[r²SCAN+rVV10] monoclinic PdBa8N2 in #12: E_f = -0.41 eV per atom
[r2SCAN meta-GGA] Sc3.75Zr1.25Sn3 in #193, substitutionally disordered alloy: E_f = -0.71 eV per atom
[MACE-MPA-0 (machine-learned potential)] Ga2AlAsP4 in Amm2: E_f = -0.24 eV per atom
[r2SCAN meta-GGA] ThZr3Pt4 in Pmc21: E_f = -1.20 eV per atom
[PET-OMAD-S (machine-learned potential)] cubic Cu4AgAl in #216: E_f = -0.03 eV per atom
[r2SCAN meta-GGA] hexagonal Al in #194: E_f = 0.00 eV per atom
[revTPSS] cubic FeNbP in #216: E_f = -0.67 eV per atom
[r²SCAN+U] FeRh2IrO8 in Cmmm: E_f = -1.14 eV per atom